Computed values

## Fm-3m LiF(100) on Fd-3m CoCr2O4(100)
r2SCAN+rVV10 with HSE06 band edges results
valence band offset E<sub>v</sub>(LiF) − E<sub>v</sub>(CoCr<sub>2</sub>O<sub>4</sub>): -3.18 eV
conduction band offset E<sub>c</sub>(LiF) − E<sub>c</sub>(CoCr<sub>2</sub>O<sub>4</sub>): 4.81 eV

## Pnma Sr2Si(001) on Cmce Bi2TeO6(010)
r2SCAN+rVV10 with HSE06 band edges results
valence band offset E<sub>v</sub>(Sr<sub>2</sub>Si) − E<sub>v</sub>(Bi<sub>2</sub>TeO<sub>6</sub>): 2.13 eV
conduction band offset E<sub>c</sub>(Sr<sub>2</sub>Si) − E<sub>c</sub>(Bi<sub>2</sub>TeO<sub>6</sub>): -0.04 eV

## cubic cuprous oxide (111)/orthorhombic AlInN<sub>2</sub>(100) [wurtzite (11-20)] heterostructure
r2SCAN+rVV10 with HSE06 band edges results
valence band offset E<sub>v</sub>(Cu<sub>2</sub>O) − E<sub>v</sub>(AlInN<sub>2</sub>): 1.05 eV
conduction band offset E<sub>c</sub>(Cu<sub>2</sub>O) − E<sub>c</sub>(AlInN<sub>2</sub>): 0.482 eV

## silica(001) [P4<sub>1</sub>2<sub>1</sub>2]/cubic sodium iodide (100) heterostructure
r2SCAN+rVV10 with HSE06 band edges results
valence band offset E<sub>v</sub>(SiO<sub>2</sub>) − E<sub>v</sub>(NaI): -2.77 eV
conduction band offset E<sub>c</sub>(SiO<sub>2</sub>) − E<sub>c</sub>(NaI): 0.322 eV

## cubic strontium telluride (100)/cubic magnesium stannide (110) heterostructure, fit 2
r2SCAN+rVV10 with HSE06 band edges results
valence band offset E<sub>v</sub>(SrTe) − E<sub>v</sub>(Mg<sub>2</sub>Sn): -1.44 eV
conduction band offset E<sub>c</sub>(SrTe) − E<sub>c</sub>(Mg<sub>2</sub>Sn): 0.714 eV

## tetragonal copper aluminum ditelluride (001)/hexagonal manganese telluride (10-10) heterostructure
r2SCAN+rVV10 with HSE06 band edges results
valence band offset E<sub>v</sub>(CuAlTe<sub>2</sub>) − E<sub>v</sub>(MnTe): -0.556 eV
conduction band offset E<sub>c</sub>(CuAlTe<sub>2</sub>) − E<sub>c</sub>(MnTe): 0.490 eV

## tetragonal Rb<sub>2</sub>HgO<sub>2</sub>(001)/monoclinic tricalcium tungstate (001) heterostructure
r2SCAN+rVV10 with HSE06 band edges results
valence band offset E<sub>v</sub>(Rb<sub>2</sub>HgO<sub>2</sub>) − E<sub>v</sub>(Ca<sub>3</sub>WO<sub>6</sub>): -0.39 eV
conduction band offset E<sub>c</sub>(Rb<sub>2</sub>HgO<sub>2</sub>) − E<sub>c</sub>(Ca<sub>3</sub>WO<sub>6</sub>): -1.61 eV

## triclinic magnesium pyrovanadate (001)/cubic lead selenide (110) heterostructure
r2SCAN+rVV10 with HSE06 band edges results
valence band offset E<sub>v</sub>(Mg<sub>2</sub>V<sub>2</sub>O<sub>7</sub>) − E<sub>v</sub>(PbSe): -3.62 eV

## tetragonal zinc aluminum telluride (100)/cubic TiPtSn(100) heterostructure
r2SCAN+rVV10 with HSE06 band edges results
valence band offset E<sub>v</sub>(ZnAl<sub>2</sub>Te<sub>4</sub>) − E<sub>v</sub>(TiPtSn): -0.55 eV
conduction band offset E<sub>c</sub>(ZnAl<sub>2</sub>Te<sub>4</sub>) − E<sub>c</sub>(TiPtSn): 0.44 eV

## P63/mmc MoS2(0001) on Fm-3m PbSe(111)
r2SCAN+rVV10 with HSE06 band edges results
valence band offset E<sub>v</sub>(MoS<sub>2</sub>) − E<sub>v</sub>(PbSe): -1.01 eV

## cubic dysprosium oxide (110)/cubic Bi<sub>12</sub>GeO<sub>20</sub>(110) heterostructure
r2SCAN+rVV10 with HSE06 band edges results
remark: 4f levels left out
valence band offset E<sub>v</sub>(Dy<sub>2</sub>O<sub>3</sub>) − E<sub>v</sub>(Bi<sub>12</sub>GeO<sub>20</sub>): -0.24 eV

## P3121 GaPO4(0001) on R-3 MgPdF6(0001)
r2SCAN+rVV10 with HSE06 band edges results
valence band offset E<sub>v</sub>(GaPO<sub>4</sub>) − E<sub>v</sub>(MgPdF<sub>6</sub>): 2.40 eV
conduction band offset E<sub>c</sub>(GaPO<sub>4</sub>) − E<sub>c</sub>(MgPdF<sub>6</sub>): 4.88 eV

## rhombohedral CuRhO<sub>2</sub>(01-12)/cubic aluminum arsenide (110) heterostructure
r2SCAN+rVV10 with HSE06 band edges results
valence band offset E<sub>v</sub>(CuRhO<sub>2</sub>) − E<sub>v</sub>(AlAs): -0.616 eV
conduction band offset E<sub>c</sub>(CuRhO<sub>2</sub>) − E<sub>c</sub>(AlAs): -0.305 eV

## P-4m2 InGaSb2(100) [zincblende (110)] on Ia-3 Pr2O3(110)
r2SCAN+rVV10 with HSE06 band edges results
remark: 4f levels left out
valence band offset E<sub>v</sub>(InGaSb<sub>2</sub>) − E<sub>v</sub>(Pr<sub>2</sub>O<sub>3</sub>): 2.67 eV
conduction band offset E<sub>c</sub>(InGaSb<sub>2</sub>) − E<sub>c</sub>(Pr<sub>2</sub>O<sub>3</sub>): -2.26 eV

## orthorhombic lanthanum scandate (001)/tetragonal copper indium sulfide (110) heterostructure, fit 2
r2SCAN+rVV10 with HSE06 band edges results
valence band offset E<sub>v</sub>(LaScO<sub>3</sub>) − E<sub>v</sub>(CuInS<sub>2</sub>): -2.01 eV
conduction band offset E<sub>c</sub>(LaScO<sub>3</sub>) − E<sub>c</sub>(CuInS<sub>2</sub>): 2.64 eV

## P63/mmc InSe(0001) on C2/c PrNbO4(22-1)
r2SCAN+rVV10 with HSE06 band edges results
remark: 4f levels left out
valence band offset E<sub>v</sub>(InSe) − E<sub>v</sub>(PrNbO<sub>4</sub>): 1.98 eV
conduction band offset E<sub>c</sub>(InSe) − E<sub>c</sub>(PrNbO<sub>4</sub>): -2.14 eV

## cubic hafnium oxide (111)/orthorhombic iron diarsenide (001) heterostructure
r2SCAN+rVV10 with HSE06 band edges results
valence band offset E<sub>v</sub>(HfO<sub>2</sub>) − E<sub>v</sub>(FeAs<sub>2</sub>): -2.94 eV
conduction band offset E<sub>c</sub>(HfO<sub>2</sub>) − E<sub>c</sub>(FeAs<sub>2</sub>): 1.17 eV

## cubic strontium sulfide (100)/trigonal Ba<sub>5</sub>Ta<sub>4</sub>O<sub>15</sub>(0001) heterostructure
r2SCAN+rVV10 with HSE06 band edges results
valence band offset E<sub>v</sub>(SrS) − E<sub>v</sub>(Ba<sub>5</sub>Ta<sub>4</sub>O<sub>15</sub>): 2.19 eV
conduction band offset E<sub>c</sub>(SrS) − E<sub>c</sub>(Ba<sub>5</sub>Ta<sub>4</sub>O<sub>15</sub>): 1.26 eV

## tetragonal cadmium tin arsenide (100)/trigonal Rb<sub>2</sub>PtC<sub>2</sub>(10-10) heterostructure
r2SCAN+rVV10 with HSE06 band edges results
valence band offset E<sub>v</sub>(CdSnAs<sub>2</sub>) − E<sub>v</sub>(Rb<sub>2</sub>PtC<sub>2</sub>): -0.69 eV
conduction band offset E<sub>c</sub>(CdSnAs<sub>2</sub>) − E<sub>c</sub>(Rb<sub>2</sub>PtC<sub>2</sub>): -1.99 eV

## tetragonal zinc germanium phosphide (101)/orthorhombic AlInN<sub>2</sub>(100) [wurtzite (11-20)] heterostructure
r2SCAN+rVV10 with HSE06 band edges results
valence band offset E<sub>v</sub>(ZnGeP<sub>2</sub>) − E<sub>v</sub>(AlInN<sub>2</sub>): 1.19 eV
conduction band offset E<sub>c</sub>(ZnGeP<sub>2</sub>) − E<sub>c</sub>(AlInN<sub>2</sub>): 0.54 eV

## tetragonal barium molybdate (112)/cubic Cu<sub>3</sub>VS<sub>4</sub>(100) heterostructure
r2SCAN+rVV10 with HSE06 band edges results
valence band offset E<sub>v</sub>(BaMoO<sub>4</sub>) − E<sub>v</sub>(Cu<sub>3</sub>VS<sub>4</sub>): -3.11 eV
conduction band offset E<sub>c</sub>(BaMoO<sub>4</sub>) − E<sub>c</sub>(Cu<sub>3</sub>VS<sub>4</sub>): 0.417 eV

## tetragonal copper indium sulfide (101)/tetragonal copper gallium diselenide (101) heterostructure, fit 2
hybrid DFT (HSE06) results
remark: not checked against measurements
valence band offset E<sub>v</sub>(CuInS<sub>2</sub>) − E<sub>v</sub>(CuGaSe<sub>2</sub>): -0.21 eV
conduction band offset E<sub>c</sub>(CuInS<sub>2</sub>) − E<sub>c</sub>(CuGaSe<sub>2</sub>): -0.40 eV

## cubic zinc sulfide (110)/orthorhombic LaAsTe(001) heterostructure, fit 2
r2SCAN+rVV10 with HSE06 band edges results
valence band offset E<sub>v</sub>(ZnS) − E<sub>v</sub>(LaAsTe): -1.89 eV
conduction band offset E<sub>c</sub>(ZnS) − E<sub>c</sub>(LaAsTe): 1.06 eV

## rhombohedral AgScO<sub>2</sub>(0001)/6H silicon carbide (0001)B heterostructure
r2SCAN+rVV10 with HSE06 band edges results
valence band offset E<sub>v</sub>(AgScO<sub>2</sub>) − E<sub>v</sub>(SiC): -1.52 eV
conduction band offset E<sub>c</sub>(AgScO<sub>2</sub>) − E<sub>c</sub>(SiC): -0.91 eV

## trigonal hafnium disulfide (0001)/hexagonal lithium peroxide (0001) heterostructure
r2SCAN+rVV10 with HSE06 band edges results
valence band offset E<sub>v</sub>(HfS<sub>2</sub>) − E<sub>v</sub>(LiO): -0.37 eV
conduction band offset E<sub>c</sub>(HfS<sub>2</sub>) − E<sub>c</sub>(LiO): -2.88 eV

## cubic gallium phosphide (110)/orthorhombic thorium diselenide (100) heterostructure
r2SCAN+rVV10 with HSE06 band edges results
valence band offset E<sub>v</sub>(GaP) − E<sub>v</sub>(ThSe<sub>2</sub>): -0.21 eV
conduction band offset E<sub>c</sub>(GaP) − E<sub>c</sub>(ThSe<sub>2</sub>): 0.95 eV

## rhombohedral thallium bismuth telluride (10-14)/cubic barium stannate (100) heterostructure
r2SCAN+rVV10 with HSE06 band edges results
valence band offset E<sub>v</sub>(TlBiTe<sub>2</sub>) − E<sub>v</sub>(BaSnO<sub>3</sub>): 2.23 eV
conduction band offset E<sub>c</sub>(TlBiTe<sub>2</sub>) − E<sub>c</sub>(BaSnO<sub>3</sub>): -0.162 eV

## monoclinic calcium orthovanadate (100)/monoclinic tantalum pentoxide (100) heterostructure
r2SCAN+rVV10 with HSE06 band edges results
valence band offset E<sub>v</sub>(Ca<sub>3</sub>V<sub>2</sub>O<sub>8</sub>) − E<sub>v</sub>(Ta<sub>2</sub>O<sub>5</sub>): 0.20 eV
conduction band offset E<sub>c</sub>(Ca<sub>3</sub>V<sub>2</sub>O<sub>8</sub>) − E<sub>c</sub>(Ta<sub>2</sub>O<sub>5</sub>): 0.52 eV

## tetragonal barium tungstate (001)/tetragonal BaCu<sub>2</sub>O<sub>2</sub>(001) heterostructure
r2SCAN+rVV10 with HSE06 band edges results
valence band offset E<sub>v</sub>(BaWO<sub>4</sub>) − E<sub>v</sub>(BaCu<sub>2</sub>O<sub>2</sub>): -3.37 eV
conduction band offset E<sub>c</sub>(BaWO<sub>4</sub>) − E<sub>c</sub>(BaCu<sub>2</sub>O<sub>2</sub>): 0.257 eV

## orthorhombic disilicon dinitride oxide (110)/cubic silicon(110) heterostructure, fit 2
r2SCAN+rVV10 with HSE06 band edges results
valence band offset E<sub>v</sub>(Si<sub>2</sub>N<sub>2</sub>O) − E<sub>v</sub>(Si): -2.59 eV
conduction band offset E<sub>c</sub>(Si<sub>2</sub>N<sub>2</sub>O) − E<sub>c</sub>(Si): 2.95 eV

## cubic barium oxide (100)/tetragonal BaCu<sub>2</sub>O<sub>2</sub>(001) heterostructure
r2SCAN+rVV10 with HSE06 band edges results
valence band offset E<sub>v</sub>(BaO) − E<sub>v</sub>(BaCu<sub>2</sub>O<sub>2</sub>): -1.01 eV
conduction band offset E<sub>c</sub>(BaO) − E<sub>c</sub>(BaCu<sub>2</sub>O<sub>2</sub>): -0.367 eV

## Pnma SrY2O4(001) on Cmc21 BaMgF4(010)
r2SCAN+rVV10 with HSE06 band edges results
valence band offset E<sub>v</sub>(SrY<sub>2</sub>O<sub>4</sub>) − E<sub>v</sub>(BaMgF<sub>4</sub>): 3.93 eV
conduction band offset E<sub>c</sub>(SrY<sub>2</sub>O<sub>4</sub>) − E<sub>c</sub>(BaMgF<sub>4</sub>): -0.238 eV